DFT results

At the r2SCAN meta-GGA level, tetragonal Co₄AuSn₅ (No. 123) (remark: another spin order may be lower) shows a magnetic moment of 3.63 μB/formula unit.

At the r2SCAN+rVV10 level, rhombohedral InSb₃S₆ (No. 160) shows a magnetic moment of 0.00 μB/formula unit.

According to r2SCAN+rVV10, monoclinic Cs₂NiSiTe₄ (No. 15) has a magnetic moment of 0.00 μB/formula unit.

At the r2SCAN meta-GGA level, PaTa2B3O12 (I41/amd) shows a magnetic moment of 0.00 μB/formula unit.

At the r2SCAN meta-GGA level, tetragonal Nb₄CrGe₃ (No. 140) shows a magnetic moment of 0.00 μB/formula unit.

According to r2SCANh, monoclinic Cu₈In₇CrSe₈S₈ (No. 5) has a magnetic moment of 3.00 μB/formula unit.

According to DFT (PBEsol), L12 PtNi₃ has a magnetic moment of 2.35 μB/formula unit.

At the r2SCAN meta-GGA level, monoclinic CuNb₂Te₄ (No. 6) shows a magnetic moment of 0.00 μB/formula unit.

At the PBE+U level, orthorhombic chromous orthosilicate (Cr₂SiO₄) (No. 70) (remark: in its own antiferromagnetic order) shows a magnetic moment of 0.00 μB/formula unit.

According to HSE12s, hexagonal TaVGe (No. 189) has a magnetic moment of 1.38 μB/formula unit.

According to r2SCAN meta-GGA, tetragonal SrCu₂O₄ (No. 128) has a magnetic moment of 0.00 μB/formula unit.

At the HSE06 hybrid DFT level, rhombohedral KTmS₂ (No. 166) (remark: 4f moments left out) shows a magnetic moment of 0.00 μB/formula unit.